{"compound": "Pu1 Rb2 Se4 Sn1", "space_group": "P2/m", "method": "r2SCAN+rVV10", "effective mass of electrons [m_e]": 7.00}
{"compound": "Cu3 Sc2 Zn1", "space_group": "P6_3/mmc", "method": "r²SCAN", "computed energy band gap [eV]": 0.00}
{"compound": "La1 Li2 Np1 O2 Te2", "space_group": "P4mm", "method": "HSE", "computed min. direct gap [eV]": 2.43}
{"compound": "yttrium sesquiselenide", "space_group": "C2/c", "method": "WC", "hole effective mass (harmonic mean over directions) [m_e]": 0.432}
{"compound": "Ba2 Mo1 O8 W1", "space_group": "I-4", "method": "HSE", "ε_inf": 3.22, "index of refraction": 1.79, "birefringence magnitude": 0.004, "R (below Eg)": 0.081, "high-frequency polarizability α∞ [Å³ per formula unit]": 20.5}
{"compound": "Ni2 Si2 Zr1", "space_group": "P4/nmm", "method": "r²SCAN", "Fermi-level DOS projected onto Zr 4d orbitals (per eV per Zr atom)": 0.60, "Fermi-level DOS projected onto Ni 3d orbitals (per eV per Ni atom)": 0.37, "Fermi-level DOS projected onto Si 3p orbitals (per eV per Si atom)": 0.15}
{"compound": "Bi4 O4 Se3", "space_group": "Amm2", "method": "HSE06 with spin–orbit coupling", "intrinsic carrier conc. (T = 600 K) [per cm³]": 7.7e+16, "intrinsic carrier conc. (T = 900 K) [per cm³]": 1.4e+18}
{"compound": "RbNa3Li12Si4O16", "space_group": "I4/m", "method": "r²SCAN", "ΔHf [eV/atom]": -2.51}